Calculated properties

formula & space group & functional & absorption cross section per unit volume of a small sphere in water from 400 to 700 nm [μm²/μm³] & absorption cross section per unit volume of a small sphere in water from 700 to 1350 nm [μm²/μm³] \\
\hline
B5InIr6 & No. 12 & r²SCAN & 12 & 4.8 \\
Zr6IrC4 & Cmcm & r²SCAN & 15 & 5.6 \\
GePtV6 & No. 200 & r²SCAN & 11 & 2.7 \\
Ba4Pt2I & R-3m & r2SCAN+rVV10 & 20 & 13 \\